Simulation summary

With r2SCAN, we obtain for orthorhombic F3OSb [P212121] an energy above the hull (EAH) of 4 meV atom⁻¹, a cohesive energy of the solid of 3.73 eV atom⁻¹, a density of 4.90 g/cm³ and a formation energy with SOC of -2.118 eV atom⁻¹.

With PBEsol, we obtain for ferroelectric LiNbO3 [R3c] (+6.75% [0001]/[11-20] shear strain) a ΔE vs. the undeformed cell of 9.397 meV atom⁻¹ and a shear stress of 4.372 GPa.

With r2SCAN, we obtain for orthorhombic Co4Pt [Imma] a Pt local moment of 0.35 μ_B.

With r2SCAN, we obtain for NiRh7Pd2 [C2] (+1.6% biaxial strain in the (001) plane, other dimensions held) a density of states within about 0.2 eV of the Fermi energy of 1.403 states/eV per atom, a spin polarisation in the vicinity of the Fermi level of -1.95 % and a highest spin moment of any atom of 1.016 μ_B.

Calculations on orthorhombic C3GeSi6Sn2 [Fmm2] with SG4 yield a cell volume per atom of 17.6 Å^3/atom.

Calculations on the trigonal AsMoO6Sr (2-1-12) surface [P312] (O-terminated, with O, O and SrMoAs beneath, from the bulk band edges) with HSE06 yield a surface electron affinity χ of 3.86 eV.

Calculations on PdAu2Te6 [P-31m] with r2SCAN+rVV10 yield a layer strain upon isolation from the bulk of -4.6 %, a layer-to-layer distance in the crystal of 5.13 Å and a shortest interlayer contact distance d_min of 3.21 Å.

Calculations on hexagonal B2CaCuPt6 [P6/mmm] with r2SCAN yield an avg. Bader charge (Ca) of 1.42 e, an avg. Bader charge (Pt) of -0.44 e, an avg. Bader charge (Cu) of 0.29 e and an avg. Bader charge (B) of 0.46 e.

With r2SCAN, we obtain for TiFeNiPt [Pmmm] a reflectivity (450 nm) of 61 %, a reflectivity (550 nm) of 67 %, a reflectivity (633 nm) of 66 % and a reflectivity (650 nm) of 66 %.

With r2SCAN, we obtain for hexagonal Mo2P3 [P-6m2] a shear modulus G of 104 GPa, a Young's modulus of elasticity of 262 GPa, a Poisson's ratio (μ) of 0.26, a density of 6.07 g/cm³, a B of 171 GPa and a universal anisotropy index (5G_V/GR + KV/KR − 6) of 0.30.

With r2SCAN, we obtain for the orthorhombic Mn3Si (001) surface [Pmmn] (Mn-terminated, with Si beneath) an outward relaxation of surface Mn atoms relative to the slab center of 0.02 Å.

With r2SCAN, we obtain for the Te 3d core level of orthorhombic BaF6Te [Fdd2] (reference: NiTe2, in space group 164) a binding energy EB (E_VBM = 0) of 575.93 eV, a core-level binding energy shift of 3.31 eV, a core-level shift excluding final-state screening of 0.12 eV and a core-hole screening contribution to the binding energy shift of 3.19 eV.